Simulation summary

We ran r2SCAN+rVV10, quasi-harmonic to first order, at constant pressure, with the electrons' part, if any on CdInAsS in R3m and found that its heat capacity at constant pressure at 300 K by r2SCAN is 94.0 J/(mol K). When Y3Cu2Si3 in Cmcm, orthorhombic is calculated with DFT (r2SCAN), the energy above hull is 54 meV/atom, the cohesive energy is 4.99 eV/atom, the states at Fermi level is 0.57 per eV per atom, the unenhanced Sommerfeld coefficient is 10.80 mJ/(mol K²) and the density is 5.06 g/cm³. When SrZn2Ga3 in P6/mmm, hexagonal is calculated with DFT (r2SCAN), the energy above hull is 126 meV/atom, the cohesive energy is 2.48 eV/atom, the states at Fermi level is 0.33 per eV per atom, the unenhanced Sommerfeld coefficient is 4.62 mJ/(mol K²) and the density is 6.06 g/cm³. When La2MgAu4Al3 in P-4m2, tetragonal is calculated with DFT (r2SCAN), the energy above hull is 16 meV/atom, the cohesive energy is 4.19 eV/atom, the states at Fermi level is 0.65 per eV per atom, the unenhanced Sommerfeld coefficient is 15.3 mJ/(mol K²), the density is 9.11 g/cm³ and the formation energy with spin-orbit coupling is -0.815 eV/atom. We ran r2SCAN, harmonic on Ca7Si16O39 in R3 and found that its ratio of the lowest phonon gap's upper edge to its lower (1 if there is no gap) by r2SCAN is 1.02, its zero-point energy by r2SCAN is 93.4 meV per atom and its vibrational entropy at 298 K by r2SCAN is 998 J/(mol K). When RuB in P-6m2 (at 6 GPa) is calculated with PBEsol+DMFT, the electronic heat capacity coefficient γ is 1.334 mJ/(mol K²). We ran DFT (r2SCAN) on Sc3Pd2CuIn3 in P-62m, hexagonal and found that its energy above hull is 0.0 meV/atom, its cohesive energy is 4.20 eV/atom, its states at Fermi level is 0.47 per eV per atom, its unenhanced Sommerfeld coefficient is 10.08 mJ/(mol K²) and its density is 7.38 g/cm³. When IrNi2 in I4/mmm is calculated with PBEsol+DMFT, the electronic heat capacity coefficient γ is 15.786 mJ/(mol K²). When YNi2Si2 in I4/mmm, tetragonal is calculated with PBEsol+DMFT, the electronic heat capacity coefficient γ is 8.300 mJ/(mol K²). When ScNiZn in P-62m, hexagonal is calculated with DFT (r2SCAN), the energy above hull is 36 meV/atom, the cohesive energy is 3.83 eV/atom, the states at Fermi level is 0.78 per eV per atom, the unenhanced Sommerfeld coefficient is 5.49 mJ/(mol K²) and the density is 6.10 g/cm³. We ran DFT (r2SCAN) on ScZr2Ti2 in P4/mbm, tetragonal and found that its energy above hull is 92 meV/atom, its cohesive energy is 4.87 eV/atom, its states at Fermi level is 1.20 per eV per atom, its unenhanced Sommerfeld coefficient is 14.15 mJ/(mol K²) and its density is 5.03 g/cm³. We ran DFT (r2SCAN) on SrCaAgAu in Amm2, orthorhombic and found that its energy above hull is 23 meV/atom, its cohesive energy is 3.10 eV/atom, its states at Fermi level is 0.61 per eV per atom, its unenhanced Sommerfeld coefficient is 5.76 mJ/(mol K²), its density is 6.37 g/cm³ and its formation energy with spin-orbit coupling is -0.558 eV/atom. When Zr4N3 in I4/mmm, tetragonal is calculated with DFT (r2SCAN), the energy above hull is 30 meV/atom, the cohesive energy is 6.98 eV/atom, the states at Fermi level is 0.48 per eV per atom, the unenhanced Sommerfeld coefficient is 7.84 mJ/(mol K²) and the density is 6.97 g/cm³. We ran r2SCAN+U on Co2Pd2O7 in Fd-3m, cubic and found that its vibrational entropy (50 K) is 9 J/(mol K), its vibrational entropy (100 K) is 41 J/(mol K), its vibrational entropy (200 K) is 122 J/(mol K), its vibrational entropy (298 K) is 196 J/(mol K), its vibrational entropy (600 K) is 359 J/(mol K) and its vibrational entropy (1000 K) is 492 J/(mol K). When ScMnZn4 in F-43m, cubic is calculated with DFT (r2SCAN), the energy above hull is 24 meV/atom, the cohesive energy is 2.44 eV/atom, the states at Fermi level is 0.43 per eV per atom, the unenhanced Sommerfeld coefficient is 6.12 mJ/(mol K²) and the density is 6.52 g/cm³. We ran DFT (r2SCAN) on BeZnSi2As4 in I-4 and found that its isochoric heat capacity (50 K) is 38.4 J/(mol K), its isochoric heat capacity (100 K) is 89.6 J/(mol K), its isochoric heat capacity (200 K) is 147.2 J/(mol K), its isochoric heat capacity (298 K) is 171.2 J/(mol K), its isochoric heat capacity (600 K) is 192.0 J/(mol K) and its isochoric heat capacity (1000 K) is 196.8 J/(mol K).